First-principles data

[r2SCAN] Fe₂TiB₄ (Immm, #71): unscreened plasma energy of free electrons = 3.86 eV, least unscreened plasma energy over polarisations = 3.66 eV, lowest plasmon = 23.30 eV, sunlight absorbed by an opaque piece = 45 %, daylight through a 10 nm film = 23 %, width of hyperbolic range = 0.00 eV
[r2SCAN] B2 AgGd: unscreened plasma energy of free electrons = 4.42 eV, lowest plasmon = 11.57 eV, plasmonic quality −ε1/ε2 at 633 nm = 0.51, sunlight absorbed by an opaque piece = 42 %, daylight through a 10 nm film = 49 %, mean interband ε2 from 800 to 2500 nm = 30
[r2SCAN] Pt₉LaCa₂ (R3̄m, #166): unscreened plasma energy of free electrons = 3.53 eV, least unscreened plasma energy over polarisations = 2.71 eV, plasmonic quality −ε1/ε2 at 633 nm = 0.34, sunlight absorbed by an opaque piece = 37 %, daylight through a 10 nm film = 21 %, width of hyperbolic range = 0.00 eV
[r2SCAN] Pt₉YCa₂ (R3̄m, #166): unscreened plasma energy of free electrons = 3.69 eV, least unscreened plasma energy over polarisations = 2.85 eV, plasmonic quality −ε1/ε2 at 633 nm = 0.42, sunlight absorbed by an opaque piece = 35 %, daylight through a 10 nm film = 22 %, width of hyperbolic range = 0.00 eV
[r2SCAN] Ga₁₂Pt₆Sr (R3̄m, #166): unscreened plasma energy of free electrons = 2.14 eV, lowest plasmon = 15.26 eV, sunlight absorbed by an opaque piece = 41 %, daylight through a 10 nm film = 16 %, width of hyperbolic range = 0.00 eV, mean interband ε2 from 800 to 2500 nm = 36
[r2SCAN] MnV₃Zr₂ (R3̄m, #166): unscreened plasma energy of free electrons = 3.13 eV, least unscreened plasma energy over polarisations = 2.96 eV, lowest plasmon = 9.37 eV, plasmonic quality −ε1/ε2 at 633 nm = 0.25, sunlight absorbed by an opaque piece = 38 %, daylight through a 10 nm film = 18 %
[r2SCAN] TaNi12Si3 (P4/mmm): unscreened plasma energy of free electrons = 2.19 eV, least unscreened plasma energy over polarisations = 1.28 eV, lowest plasmon = 19.36 eV, plasmonic quality −ε1/ε2 at 633 nm = 0.26, sunlight absorbed by an opaque piece = 37 %, daylight through a 10 nm film = 18 %
[r2SCAN] Al₄Ni₂HfY (Amm2, #38): unscreened plasma energy of free electrons = 3.33 eV, least unscreened plasma energy over polarisations = 1.84 eV, lowest plasmon = 15.84 eV, sunlight absorbed by an opaque piece = 44 %, daylight through a 10 nm film = 22 %, width of hyperbolic range = 0.11 eV
[r2SCAN] Rh₃HfGe₂ (P6₃/mmc, #194): unscreened plasma energy of free electrons = 3.95 eV, least unscreened plasma energy over polarisations = 2.23 eV, lowest plasmon = 20.86 eV, sunlight absorbed by an opaque piece = 48 %, daylight through a 10 nm film = 28 %, width of hyperbolic range = 0.00 eV
[r2SCAN] Sc₂IO₆ (P4₂/mnm, #136): unscreened plasma energy of free electrons = 1.83 eV, least unscreened plasma energy over polarisations = 1.29 eV, lowest plasmon = 0.97 eV, width of clear window above plasmon = 1.65 eV, sunlight absorbed by an opaque piece = 80 %, daylight through a 10 nm film = 90 %
[r2SCAN] In₅AgSr₂ (Cmcm, #63): unscreened plasma energy of free electrons = 3.27 eV, least unscreened plasma energy over polarisations = 2.50 eV, lowest plasmon = 10.56 eV, plasmonic quality −ε1/ε2 at 633 nm = 0.23, sunlight absorbed by an opaque piece = 37 %, daylight through a 10 nm film = 19 %
[r2SCAN] Ru₂LaB₆ (Immm, #71): unscreened plasma energy of free electrons = 3.84 eV, least unscreened plasma energy over polarisations = 3.18 eV, lowest plasmon = 16.75 eV, sunlight absorbed by an opaque piece = 46 %, daylight through a 10 nm film = 26 %, width of hyperbolic range = 0.00 eV
[r2SCAN] AgCu₄Mg (F4̄3m, #216): unscreened plasma energy of free electrons = 6.25 eV, lowest plasmon = 9.15 eV, plasmonic quality −ε1/ε2 at 633 nm = 1.9, sunlight absorbed by an opaque piece = 20 %, daylight through a 10 nm film = 39 %, mean interband ε2 from 800 to 2500 nm = 50
[r2SCAN] HfTi5N4 (C2/m): unscreened plasma energy of free electrons = 3.24 eV, least unscreened plasma energy over polarisations = 2.58 eV, lowest plasmon = 16.12 eV, plasmonic quality −ε1/ε2 at 633 nm = 0.14, sunlight absorbed by an opaque piece = 43 %, daylight through a 10 nm film = 26 %
[r2SCAN] La4Pd3Sn (Pmm2): unscreened plasma energy of free electrons = 2.84 eV, least unscreened plasma energy over polarisations = 1.59 eV, lowest plasmon = 11.17 eV, plasmonic quality −ε1/ε2 at 633 nm = 0.09, sunlight absorbed by an opaque piece = 46 %, daylight through a 10 nm film = 31 %
[r2SCAN] Zn₉Pd₂Ba (I4₁/amd, #141): unscreened plasma energy of free electrons = 3.55 eV, least unscreened plasma energy over polarisations = 3.47 eV, lowest plasmon = 11.52 eV, plasmonic quality −ε1/ε2 at 633 nm = 0.71, sunlight absorbed by an opaque piece = 29 %, daylight through a 10 nm film = 25 %
[r2SCAN] AlMo₄GeC₂ (P6̄m2, #187): unscreened plasma energy of free electrons = 4.70 eV, least unscreened plasma energy over polarisations = 2.00 eV, lowest plasmon = 22.35 eV, plasmonic quality −ε1/ε2 at 633 nm = 0.34, sunlight absorbed by an opaque piece = 41 %, daylight through a 10 nm film = 28 %
[r²SCAN+rVV10] Bi₂Rh (P1̄, #2): unscreened plasma energy of free electrons = 2.04 eV, least unscreened plasma energy over polarisations = 1.58 eV, lowest plasmon = 16.38 eV, sunlight absorbed by an opaque piece = 45 %, daylight through a 10 nm film = 22 %, width of hyperbolic range = 0.00 eV
[r2SCAN] TlLa₃ (Pm3̄m, #221): unscreened plasma energy of free electrons = 3.41 eV, lowest plasmon = 9.59 eV, plasmonic quality −ε1/ε2 at 633 nm = 0.48, sunlight absorbed by an opaque piece = 35 %, daylight through a 10 nm film = 21 %, mean interband ε2 from 800 to 2500 nm = 45
[r2SCAN] Al₂Pd₂Ca (I4/mmm, #139): unscreened plasma energy of free electrons = 5.89 eV, least unscreened plasma energy over polarisations = 4.02 eV, lowest plasmon = 11.73 eV, plasmonic quality −ε1/ε2 at 633 nm = 2.3, sunlight absorbed by an opaque piece = 21 %, daylight through a 10 nm film = 44 %
[r2SCAN] Ni4Cu (I4/m): unscreened plasma energy of free electrons = 6.00 eV, lowest plasmon = 4.97 eV, width of clear window above plasmon = 0.00 eV, plasmonic quality −ε1/ε2 at 633 nm = 0.74, sunlight absorbed by an opaque piece = 26 %, daylight through a 10 nm film = 22 %
[r2SCAN] HfTa5B4 (P4/m): unscreened plasma energy of free electrons = 4.92 eV, least unscreened plasma energy over polarisations = 4.46 eV, lowest plasmon = 22.68 eV, sunlight absorbed by an opaque piece = 45 %, daylight through a 10 nm film = 20 %, width of hyperbolic range = 0.00 eV
[r2SCAN] ZnRh₂Ba₂ (Immm, #71): unscreened plasma energy of free electrons = 3.51 eV, least unscreened plasma energy over polarisations = 3.03 eV, lowest plasmon = 9.61 eV, sunlight absorbed by an opaque piece = 48 %, daylight through a 10 nm film = 32 %, width of hyperbolic range = 0.00 eV
[r2SCAN] AlCu₂ (I4/mmm, #139): unscreened plasma energy of free electrons = 7.78 eV, least unscreened plasma energy over polarisations = 6.48 eV, lowest plasmon = 15.99 eV, plasmonic quality −ε1/ε2 at 633 nm = 0.85, sunlight absorbed by an opaque piece = 28 %, daylight through a 10 nm film = 39 %
[r2SCAN] SrCu3Ge (P4/nmm): unscreened plasma energy of free electrons = 5.07 eV, least unscreened plasma energy over polarisations = 4.50 eV, lowest plasmon = 12.77 eV, plasmonic quality −ε1/ε2 at 633 nm = 0.51, sunlight absorbed by an opaque piece = 38 %, daylight through a 10 nm film = 30 %
[r2SCAN] In₃Nb₂Hf₃ (Immm, #71): unscreened plasma energy of free electrons = 2.70 eV, least unscreened plasma energy over polarisations = 2.47 eV, lowest plasmon = 15.60 eV, sunlight absorbed by an opaque piece = 42 %, daylight through a 10 nm film = 18 %, width of hyperbolic range = 0.00 eV
[r2SCAN] Nb₃Mg₅N₈ (R3̄m, #166): unscreened plasma energy of free electrons = 3.14 eV, least unscreened plasma energy over polarisations = 2.55 eV, lowest plasmon = 1.11 eV, width of clear window above plasmon = 0.11 eV, sunlight absorbed by an opaque piece = 70 %, daylight through a 10 nm film = 63 %
[r2SCAN] SnZnMg₆ (P4/mmm, #123): unscreened plasma energy of free electrons = 6.97 eV, lowest plasmon = 11.95 eV, plasmonic quality −ε1/ε2 at 633 nm = 1.2, sunlight absorbed by an opaque piece = 20 %, daylight through a 10 nm film = 17 %, width of hyperbolic range = 0.00 eV
[r2SCAN] Al₄Ag₉Mg₂ (P3̄m1, #164): unscreened plasma energy of free electrons = 7.46 eV, least unscreened plasma energy over polarisations = 7.22 eV, lowest plasmon = 10.42 eV, plasmonic quality −ε1/ε2 at 633 nm = 0.36, sunlight absorbed by an opaque piece = 27 %, daylight through a 10 nm film = 22 %
[r2SCAN] CoNi₃S₄ (P4̄3m, #215): unscreened plasma energy of free electrons = 2.93 eV, lowest plasmon = 3.80 eV, width of clear window above plasmon = 0.67 eV, plasmonic quality −ε1/ε2 at 633 nm = 0.39, sunlight absorbed by an opaque piece = 47 %, daylight through a 10 nm film = 45 %
[r2SCAN] La₅BaS₈ (I4̄, #82): unscreened plasma energy of free electrons = 1.43 eV, least unscreened plasma energy over polarisations = 1.36 eV, lowest plasmon = 11.18 eV, sunlight absorbed by an opaque piece = 79 %, daylight through a 10 nm film = 84 %, width of hyperbolic range = 0.00 eV
[r2SCAN] Zn5Ga2Al2 (Imma): unscreened plasma energy of free electrons = 7.02 eV, least unscreened plasma energy over polarisations = 6.59 eV, lowest plasmon = 13.48 eV, plasmonic quality −ε1/ε2 at 633 nm = 1.3, sunlight absorbed by an opaque piece = 15 %, daylight through a 10 nm film = 8 %